Compound, Space group, Theory, Remark, Result
CdAu2SiS4, "I-42d, No. 122", r²SCANh, -, net moment 0.00 μB/formula unit
barium copper antimonide BaCu3Sb2, "C2/m, No. 12", r²SCAN+rVV10, -, magnetic moment per formula unit 0.00 μB
copper mercury chloride Cu2HgCl4, "I-42m, No. 121", r²SCAN+rVV10, -, total spin moment 0.00 μB per formula unit
magnesium iridium hydride Mg2IrH7, "R-3m, No. 166", r²SCAN, -, total magnetic moment 0.00 μB per formula unit
NdFeAuSi3, P-6m2, PBE, another spin order may be lower, magnetic moment 3.34 μB per formula unit
Cs2Ge2SiO7, "C2, No. 5", r²SCAN+rVV10, -, magnetic moment 0.00 μB/formula unit
Ga8SiO14, "Pmc21, No. 26", r²SCAN, -, total magnetic moment 0.00 μB/formula unit
Fe4Pt4Ni intermetallic, "I4/mmm, No. 139", HSE06, -, magnetic moment 15.56 μB per formula unit
In2GeS5, "C2/m, No. 12", r²SCAN+rVV10, -, magnetic moment per formula unit 0.00 μB
magnesium vanadium chloride MgV2Cl6, "C2/m, No. 12", r²SCAN, not the ground state, net moment 6.00 μB per formula unit
potassium scandium fluoride KSc2F7, "C2/m, No. 12", r²SCAN+rVV10, -, total magnetic moment per formula unit 0.00 μB
Cs3BS3, P21/c, r²SCAN, -, net moment 0.00 μB/formula unit